DFT results

[HSE06 hybrid DFT] Rb₃Ba₂US₆ [C2/m, #12]: theoretical least direct gap = 2.78 eV
[r2SCAN meta-GGA] Ca₃IrSi₃ [Imm2, #44]: bulk modulus = 64 GPa